DFT results

monolayer WSSe (S side down) on Td-WTe2 by r2SCAN+rVV10 with HSE06 band edges (remark: this method failed a lab check: a barrier's change between two contacts, against spectra) -> electron Schottky barrier 0.570 eV, hole Schottky barrier 1.36 eV
a-Al$_{0.6}$Be$_{0.4}$O$_{1.11}$N$_{0.12}$/4H-SiC insulator-semiconductor interface by r2SCAN with hybrid band edges (remark: a learned potential made the glass; this method failed a lab check: barrier for electrons) -> conduction band offset (insulator relative to the semiconductor) 1.355 eV
CsCl-type ErMg(110) on cubic KCl(100) by r2SCAN+rVV10 with HSE06 band edges (remark: this method failed a lab check: a barrier's change between two metals on one substrate; 4f levels left out) -> electron Schottky barrier 1.07 eV, hole Schottky barrier 5.53 eV
cubic ScB$_{12}$(110) on cubic ZrO$_{2}$(110) by r2SCAN+rVV10 with HSE06 band edges (remark: this method failed a lab check: a barrier's change between two metals on one substrate) -> electron Schottky barrier 1.50 eV, hole Schottky barrier 3.49 eV
cubic SrMg(110) on rhombohedral MnTiO$_{3}$(10$\bar{1}$4) by r2SCAN+rVV10 with HSE06 band edges (remark: this method failed a lab check: a barrier's change between two metals on one substrate) -> electron Schottky barrier 0.61 eV, hole Schottky barrier 2.74 eV
cubic LuRh$_{2}$(100) on anosovite-type Ta$_{3}$N$_{5}$(110) by r2SCAN+rVV10 with HSE06 band edges (remark: this method failed a lab check: a barrier's change between two metals on one substrate) -> electron Schottky barrier 0.21 eV, hole Schottky barrier 2.03 eV
orthorhombic ScGe$_{2}$(010) on cubic Ge(110) by r2SCAN+rVV10 with HSE06 band edges (remark: this method failed a lab check: a barrier's change between two metals on one substrate) -> electron Schottky barrier 0.640 eV, hole Schottky barrier 0.0305 eV
monolayer ZrNCl on Ru(10-11) by r2SCAN+rVV10 with HSE06 band edges (remark: this method failed a lab check: a barrier's change between two contacts, against spectra) -> electron Schottky barrier 0.111 eV, hole Schottky barrier 2.77 eV
Sc$_{5}$Si$_{3}$/Si(111) stack, with interfacial In by r2SCAN with HSE06 band edges (remark: this method failed its lab check) -> electron Schottky barrier 0.23 eV, hole Schottky barrier 0.89 eV
orthorhombic Ag$_{3}$Sn(100) on tetragonal SrAu$_{2}$O$_{4}$(100) by r2SCAN+rVV10 with HSE06 band edges (remark: this method failed a lab check: a barrier's change between two metals on one substrate) -> electron Schottky barrier 1.12 eV, hole Schottky barrier 2.00 eV
Ni(001) on ZrO2-ended BaZrO3(001) (cubic perovskite structure) by r2SCAN+rVV10 with HSE06 band edges -> electron Schottky barrier 1.75 eV
face-centered cubic Au(111) on orthorhombic GeF$_{2}$(101) by r2SCAN+rVV10 with HSE06 band edges (remark: this method failed a lab check: a barrier's change between two metals on one substrate) -> electron Schottky barrier 2.41 eV, hole Schottky barrier 2.73 eV
YIn3 on β-Ga2O3(100) by r2SCAN with HSE06 band edges (remark: this method failed its lab check) -> electron Schottky barrier 0.20 eV, hole Schottky barrier 3.99 eV
Na(110) coating on ZrO$_{2}$(111) (baddeleyite structure) by r2SCAN+rVV10 with HSE06 band edges -> electron Schottky barrier 0.52 eV
Tb on β-Ga2O3(100) by r2SCAN with HSE06 band edges (remark: this method failed its lab check; 4f levels left out) -> electron Schottky barrier 0.18 eV, hole Schottky barrier 4.01 eV
orthorhombic ZrSi(001) on tetragonal AgAuF$_{4}$(112) by r2SCAN+rVV10 with HSE06 band edges (remark: this method failed a lab check: a barrier's change between two metals on one substrate) -> electron Schottky barrier 0.47 eV, hole Schottky barrier 1.83 eV
I41md TaP(101) on R-3m Al4C3(0001) by r2SCAN+rVV10 with HSE06 band edges (remark: this method failed a lab check: a barrier's change between two metals on one substrate) -> electron Schottky barrier 0.827 eV, hole Schottky barrier 1.32 eV
tetragonal Ta$_{5}$Si$_{3}$(211) on rhombohedral YOF(0001) by r2SCAN+rVV10 with HSE06 band edges (remark: this method failed a lab check: a barrier's change between two metals on one substrate) -> electron Schottky barrier 2.14 eV, hole Schottky barrier 4.52 eV
Pb(001) coating on LaScO$_{3}$(100) (orthorhombic perovskite type) by r2SCAN+rVV10 with HSE06 band edges -> electron Schottky barrier 2.13 eV
Ag$_{3}$Sn/ZnTe(001) stack by r2SCAN with HSE06 band edges (remark: this method failed its lab check) -> electron Schottky barrier 1.28 eV, hole Schottky barrier 0.68 eV
tetragonal MoSi$_{2}$(001) on cubic Mg$_{3}$P$_{2}$(110) by r2SCAN+rVV10 with HSE06 band edges (remark: this method failed a lab check: a barrier's change between two metals on one substrate) -> electron Schottky barrier 0.483 eV, hole Schottky barrier 1.75 eV
ErZn12 on 6H-SiC(000-1) by r2SCAN with HSE06 band edges (remark: this method failed its lab check; 4f levels left out) -> electron Schottky barrier 2.51 eV, hole Schottky barrier 0.40 eV
tetragonal NbP(001) on cubic Si(111) by r2SCAN+rVV10 with HSE06 band edges (remark: this method failed a lab check: a barrier's change between two metals on one substrate) -> electron Schottky barrier 0.24 eV, hole Schottky barrier 0.87 eV
TaMoN/Ge(100) stack by r2SCAN with HSE06 band edges (remark: this method failed its lab check) -> electron Schottky barrier 0.62 eV, hole Schottky barrier 0.04 eV